First-principles data

Rb2Sr(SeO4)2 (#166), p-type carriers by HSE06+SOC (remark: The holes are so heavy that they may hop rather than move in bands, which the calculation assumes) => thermoelectric power (TEP) at 300 K with doping of 1e+18 per cubic centimetre 810 μV K⁻¹, thermoelectric power (TEP) at 300 K with doping of 1e+19 per cubic centimetre 612 μV K⁻¹, thermoelectric power (TEP) at 300 K with doping of 1e+20 per cubic centimetre 415 μV K⁻¹, thermoelectric power (TEP) at 300 K with doping of 1e+21 per cubic centimetre 226 μV K⁻¹
tilasite (CaMg(AsO4)F), at 300 kelvin by r²SCAN => wavenumber below which vibrational modes carry 50% of the heat current 106 cm-1, wavenumber below which vibrational modes carry 90% of the heat current 377 cm-1
ordered Hf0.25Ti0.75MoN (#107) by PBEsol => D(E) averaged from about 0.4 eV below to about 0.4 eV above EF 0.532 states/eV per atom, modulus of rigidity (Hill average) 142.8 GPa, polycrystalline Young's modulus (Hill) 363.6 GPa, ω_max(Γ) of the simulation cell 662.6 cm-1, ΔH_mix relative to HfMoN (P4/nmm) and TiMoN (P4/nmm) 19.80 meV per atom, VRH Poisson's ratio 0.273
CuInIBr3 (#1) by r2SCAN+rVV10 => ΔE(VB1–VB2) 0.01 eV
AgZnAsO4 (#82), Mn_Zn defect by HSE06 => (0/+1) charge transition level above the VBM 0.56 eV, (0/+1) charge transition level below the CBM 2.25 eV
Immm Sr2PdO3(001) on R-3m RbHoSe2(0001) by r2SCAN+rVV10 => interface separation energy 0.31 J/m², shortest interatomic distance across the interface 2.87 Å, interface dipole 0.95 eV
SrAu3Sb (#63) by r2SCAN+rVV10 => imaginary part of the interband dielectric function at 3 eV 8.3, imaginary part of the interband dielectric function at 5 eV 5.7
C18H10Cl2O2S2 (#2), under 2 GPa by r2SCAN+D4 (remark: doubtful) => electron effective mass 4.74 mₑ
a-GeO2, La_Ge defect, site-averaged by HSE06 (remark: this method missed its lab check; a learned potential made the glass) => vertical CTL (0 → -1) vs. VBM 4.47 eV, E_CBM − ε_vert(0→-1) 0.77 eV, vertical CTL (-1 → 0) vs. VBM 0.80 eV, E_CBM − ε_vert(-1→0) 4.43 eV
(0001)-oriented Hf2PtAl3 surface (#166), top layer 3 Al, then Hf by r²SCAN => electron work function 4.56 eV
Mg8Au3Bi2 (Cmmm) by r²SCAN => imaginary part of the interband dielectric function at 0.5 eV 30, imaginary part of the interband dielectric function at 0.75 eV 30, imaginary part of the interband dielectric function at 1 eV 34, imaginary part of the interband dielectric function at 1.25 eV 31, imaginary part of the interband dielectric function at 1.5 eV 21, imaginary part of the interband dielectric function at 2 eV 20
RbCd(NO2)3 (R3) by r²SCAN => basal-plane hole effective mass 1.8 mₑ, mh* along c 1.9 mₑ